Computed values

GGA-PBEsol gives Sr2SnPbO6 (space group Cm) a volume of the conventional unit cell of 311.9 Å³ and a number of atoms in the cell of 20.
r²SCANh gives BGGSe (space group P1) a cell volume (Z = 1) of 272.2 Å³.
r²SCAN predicts that PtLi7 (space group Fm-3m) has a volume of the unit cell (32 atoms) of 495.5 Å³.
GGA-PBEsol predicts that Pd3NaAg2O6 (space group P2/m) has a unit-cell volume (Z = 1) of 159.6 Å³.
r²SCAN predicts that delafossite LaCuO2 has a conventional cell volume (hexagonal axes) of 217.1 Å³ and a number of formula units Z of 3.
rev-vdW-DF2 gives tin carbide (space group P63/mmc) a cell volume V of 83.52 Å³ and a number of formula units Z of 2.
HSE06+D3(BJ) predicts that GaInS3 (space group Cmc21) has a cell volume (Z = 4) of 429.3 Å³.
B3LYP gives full-Heusler Pd2TiSn a volume of the conventional unit cell (16 atoms) of 274.7 Å³ and a volume per atom of 17.17 Å³.
GGA-PBEsol gives InGa2AlS6 (space group R3) a unit cell volume (hexagonal axes, 30 atoms) of 559.4 Å³.
r²SCAN gives WCuAl (space group Fmmm) a volume of the conventional unit cell of 340.5 Å³ and a number of atoms in the cell of 24.
r²SCAN predicts that SnGe4C (space group I-4m2) has a conventional cell volume of 247.3 Å³ and a number of atoms in the cell of 12.
r²SCAN predicts that Na6Zn3(AsO4)4 (space group I-43d) has a volume of the unit cell (Z = 4) of 1755 Å³.